crystal & space group & case & functional & result \\
\hline
Mg2BrCl3 & R-3m, #166 & O_Br center & r²SCAN+rVV10 with HSE06 band edges & unpaired-spin count for q = +1 0.00; unpaired-spin count for q = 0 1; unpaired-spin count for q = -1 0.00 \\
berndtite (tin(IV) sulfide) & P-3m1, #164 & Al_Sn center & r²SCAN+rVV10 with HSE06 band edges & unpaired-spin count for q = 0 1; unpaired-spin count for q = -1 0.00 \\